According to r2SCAN+rVV10, Cu2Se3 [Fdd2] has a net moment of 0.0 μB/atom.

At the r2SCAN meta-GGA level, CuCrRuO6 [P-31c] shows a net moment of 0.0 μB/atom.

According to r2SCAN meta-GGA, Zr2Pd3Cu [P4mm] has a net moment of 0.0 μB/atom.

At the r2SCAN meta-GGA level, Ga2Si2O7 [C2/m, No. 12] shows a net moment of 0.0 μB/atom.

According to AM05+U+SOC, H4NiO2Br2 [C2/m, No. 12] has a net moment of 0.2 μB/atom.

According to r2SCAN+rVV10, InPuSn2Br8 [P2/m, No. 10] has a net moment of 0.4 μB/atom.

At the r2SCANh level, YInO3 [P63cm, No. 185] shows a net moment of 0.0 μB/atom.

According to r2SCAN meta-GGA, Mn2CoAl2Ge [P4/mmm, No. 123] has a net moment of 0.0 μB/atom.

According to r2SCAN meta-GGA, CoPd6Pt [C2/m, No. 12] has a net moment of 0.6 μB/atom.

According to r2SCAN+rVV10, Pb3CuO4 [Cmcm] has a net moment of 0.0 μB/atom.

At the r2SCAN+U level, Cu3Ni4NbO12 [Cm, No. 8] shows a net moment of 0.3 μB/atom.

At the r2SCAN+rVV10 level, CsAgMoS4 [I-4, No. 82] shows a net moment of 0.0 μB/atom.

At the r2SCAN meta-GGA level, RbGa4O(OH)3F8 [Cm, No. 8] shows a net moment of 0.0 μB/atom.

At the r2SCAN+rVV10 level, matlockite-type SrClF [P4/nmm] shows a net moment of 0.0 μB/atom.

At the r2SCAN meta-GGA level, TiV2Sb [P42/mmc, No. 131] shows a net moment of 0.0 μB/atom.

At the r2SCAN+U level, Ac2FePuO8 [P-1, No. 2] shows a net moment of 0.3 μB/atom.